DFT results

With hybrid DFT (HSE06), we obtain for Sr2NiAuP2 (P-6m2) (remark: without LO-TO splitting) a highest Γ-point phonon frequency of 293 cm^-1.